r2SCAN meta-GGA run on SrPdF4 [I4/mcm] (remark: without LO-TO splitting) finished: ω_max(Γ) = 511 cm-1
r2SCAN meta-GGA run on LaAg2CuF8 [P-1] finished: bulk modulus K = 69 GPa
r2SCAN with spin–orbit coupling run on YCoSi [I4/mmm] finished: orbital magnetic moment of cobalt with spins along c = 0.030 Bohr magnetons
DFT (PBEsol) run on Y3MoSe6 [R-3] (remark: doubtful) finished: total magnetic moment per atom = 0.2 μB/atom
r2SCAN meta-GGA run on ZrO2 [Pca21], +3.6% shear, axes [001] and [010] finished: frequency of the lowest Γ-point optical mode (negative values denote imaginary frequencies) = 115.6 cm-1, ε_∞ (isotropic average) = 5.041, zero-frequency electronic refractive index (directional average) = 2.245 [lab value: unstrained ZrO2 (phase not stated): electronic permittivity = 4.8 (from refractive index squared), refractive index = 2.05]
r2SCAN meta-GGA run on Yb2(SeO4)3 [P21/c] finished: magnetic polarization J = 0.082 T
PET-OMat-S (machine-learned potential) run on Sr2VInAl2S8 [P-42m] finished: ΔE_f = -1.3 eV/atom
vdW-DF-cx run on Cs2LiAlCl6 [Fm-3m], biaxial ε_∥ = +0.75%, (111) plane finished: frequency of the lowest Γ-point optical mode (negative values denote imaginary frequencies) = 62.52 cm-1
r2SCAN meta-GGA run on CsRb2MgBr5 [Immm], biaxial ε_∥ = +0.75%, (100) plane finished: static relative permittivity = 7
r2SCAN meta-GGA run on Y2RhAgAl4 [Amm2] finished: bulk modulus K = 92 GPa
r2SCAN+rVV10 run on Cu2CdGeTe4 (110) covered by IrAs3 (110), lattice match 2 finished: interface separation energy = 1.72 J m-2, shortest film–substrate distance = 2.37 Å, interface dipole Δ = -0.239 eV
r2SCAN meta-GGA run on Sc5CuSe6S2 [R3m], biaxial ε_∥ = +0.5%, (0001) plane finished: calculated direct band gap = 1.182 eV